DFT results

an ordered Ge0.25Si0.75(100) slab (space group P-4m2) (a half layer of Si termination above GeSi) was studied in DFT (r2SCAN), where its work function equals 5.20 eV. a Ti3Pd7(100) slab (space group C2/m) (film thickness 20.6 Å) was studied in BEEF-vdW (remark: doubtful: it includes the strain energy of another functional's geometry), where its surface energy equals 1.86 J/m2.